Q: What does r2SCAN+rVV10 give for tetragonal Cd3 F7 Sb3 Sr5 (space group #129)?
A: The total spin moment is 0.00 μB per formula unit.

Q: What does r²SCAN give for orthorhombic Be1 F4 Na2 (space group #63)?
A: The total spin moment is 0.00 μB per formula unit.

Q: What does LDA give for orthorhombic Ce1 Ga1 (space group #63)?
A: The total spin moment is 0.65 μB per formula unit.

Task: estimate the PBE result for hexagonal Cd5 Co5 Sr2 (space group #187) (remark: another spin order may be lower).
Answer: total spin moment 6.98 μB per formula unit

Q: What does r²SCAN give for Pt2GaB2 (space group Cmmm)?
A: The total spin moment is 0.00 μB per formula unit.

Q: What does rev-vdW-DF2 give for trigonal Ba9Bi4C6H6Te4I5F17 (space group #143)?
A: The total spin moment is 0.00 μB per formula unit.

Task: estimate the r2SCAN+rVV10 result for rhombohedral Ge3 Sr1 (space group #166).
Answer: total spin moment 0.00 μB per formula unit

Q: What does rev-vdW-DF2 give for orthorhombic Ba1 Cs2 Se5 Ti1 (space group #62)?
A: The total spin moment is 0.00 μB per formula unit.

Task: estimate the HSEsol result for dioptase (CuSiO3·H2O) (remark: in its own antiferromagnetic order).
Answer: total spin moment 0.00 μB per formula unit

Q: What does r2SCAN+U give for trigonal As2 Cs1 O8 Pu1 (space group #147)?
A: The total spin moment is 3.0 μB per formula unit.

Task: estimate the r2SCAN+rVV10 result for trigonal Ge3 Se2 Te1 (space group #156).
Answer: total spin moment 0.00 μB per formula unit

Task: estimate the r²SCAN result for tetragonal Al4 As6 Mg1 Si1 (space group #113).
Answer: total spin moment 0.00 μB per formula unit

Task: estimate the WC result for tetragonal Al2 Co2 Hf1 Ir2 Re1 (space group #115) (remark: doubtful: the smearing may have much effect on the result).
Answer: total spin moment 0.00 μB per formula unit

Task: estimate the r²SCAN result for rhombohedral Hf1 P2 Sc1 (space group #166).
Answer: total spin moment 0.00 μB per formula unit

Task: estimate the PBEsol result for PdNi4 (space group C2/m) (remark: another spin order may be lower).
Answer: total spin moment 2.86 μB per formula unit

Task: estimate the r²SCAN result for rhombohedral Li1 O6 Ta1 Te1 (space group #146).
Answer: total spin moment 0.00 μB per formula unit